r²SCAN predicts that Ag5Au2 (C2/c) has a partial DOS of Ag 4d states at EF per eV and Ag atom of 0.042 and a partial DOS of Au 5d states at EF per eV and Au atom of 0.068. r²SCAN predicts that NdAl2Ge2 (P-3m1) has a partial DOS of Nd 5d states at EF per eV and Nd atom of 0.75, a partial DOS of Al 3p states at EF per eV and Al atom of 0.12, a partial DOS of Ge 4s states at EF per eV and Ge atom of 0.035 and a partial DOS of Ge 4p states at EF per eV and Ge atom of 0.12. r2SCAN+rVV10 predicts that Ni2VTeSe2 (P21/m) has a partial DOS of Ni 3d states at EF per eV and Ni atom of 0.59, a partial DOS of V 3d states at EF per eV and V atom of 0.52, a partial DOS of Te 5s states at EF per eV and Te atom of 0.008, a partial DOS of Te 5p states at EF per eV and Te atom of 0.41 and a partial DOS of Se 4p states at EF per eV and Se atom of 0.23. r²SCAN gives HoPtSn (P-62m) a partial DOS of Ho 5d states at EF per eV and Ho atom of 0.35, a partial DOS of Pt 5d states at EF per eV and Pt atom of 0.14, a partial DOS of Sn 5s states at EF per eV and Sn atom of 0.026 and a partial DOS of Sn 5p states at EF per eV and Sn atom of 0.17. r²SCAN gives Ni5Ir2GaSi2 (P4/mbm) a partial DOS of Ni 3d states at EF per eV and Ni atom of 0.91, a partial DOS of Ir 5d states at EF per eV and Ir atom of 0.84, a partial DOS of Ga 4s states at EF per eV and Ga atom of 0.044, a partial DOS of Ga 4p states at EF per eV and Ga atom of 0.22 and a partial DOS of Si 3p states at EF per eV and Si atom of 0.12. r²SCAN predicts that Y2HfAlN (P4/mmm) has a partial DOS of Y 4d states at EF per eV and Y atom of 0.76, a partial DOS of Hf 5d states at EF per eV and Hf atom of 1.28, a partial DOS of Al 3p states at EF per eV and Al atom of 0.12 and a partial DOS of N 2p states at EF per eV and N atom of 0.084. r2SCAN+rVV10 gives Cs3Ga2S4 (C2/c) a partial DOS of Ga 4s states at EF per eV and Ga atom of 0.30, a partial DOS of Ga 4p states at EF per eV and Ga atom of 0.087 and a partial DOS of S 3p states at EF per eV and S atom of 0.14. r²SCAN gives Ag3SiS4 (Pmn2_1) a partial DOS of Ag 4d states at EF per eV and Ag atom of 0.51, a partial DOS of Si 3p states at EF per eV and Si atom of 0.041 and a partial DOS of S 3p states at EF per eV and S atom of 0.94.